hexagonal TaFe2 in P6_3/mmc, hexagonal by r2SCAN+SOC → spin magnetization μ₀M 1.24 T
orthorhombic Ni5Ir in Cmmm, orthorhombic by r2SCAN+SOC → spin magnetization μ₀M 0.79 T
orthorhombic MnNi4Pt5 in Pmmm, orthorhombic by r2SCAN+SOC → spin magnetization μ₀M 0.06 T
cubic WNi4Pt in F-43m, cubic by r2SCAN+SOC → spin magnetization μ₀M 0.20 T
triclinic Na2Cu7O2(SeO3)4Cl4 in P-1, triclinic by r2SCAN+SOC → spin magnetization μ₀M 0.07 T
Ni9CuSb2 in P4/mmm by r2SCAN+SOC → spin magnetization μ₀M 0.12 T
Zr4MnZn3 in P4/mmm by r2SCAN+SOC → spin magnetization μ₀M 0.14 T
hexagonal Y2Fe3Ru in P6_3/mmc, hexagonal by r2SCAN+SOC → spin magnetization μ₀M 0.78 T
cubic NbMnRuIr in F-43m, cubic by r2SCAN+SOC → spin magnetization μ₀M 0.95 T
triclinic CaFeF6 in P-1, triclinic by r2SCAN+SOC → spin magnetization μ₀M 0.42 T
hexagonal Fe3Ni13 in P-6m2, hexagonal by r2SCAN+SOC → spin magnetization μ₀M 1.25 T
tetragonal Ti5Mn4Au in P4/mmm, tetragonal by r2SCAN+SOC → spin magnetization μ₀M 0.17 T